DFT results

HSE06 with spin–orbit coupling run on BiSrO3 [C2/m] finished: undoped Seebeck coefficient (600 K) = -296 μV/K, undoped Seebeck coefficient (900 K) = -204 μV/K
PET-OMat-S (machine-learned potential) run on ScCsSeTe [R3m] finished: lowest optical phonon at the zone centre (negative if imaginary) = 53.25 cm⁻¹
HSE06 run on amorphous La2Hf2O7, Cl on O's site (remark: this method missed its lab check; a learned potential made the glass; only 2 of 6 sites gave a value) finished: standard deviation over sites of the vertical level above valence band (charge 0 to +1) = 0.57 eV
r2SCAN+rVV10 run on Co4ZnIn3 [P4/mmm] finished: energy of formation = 0.20 eV/atom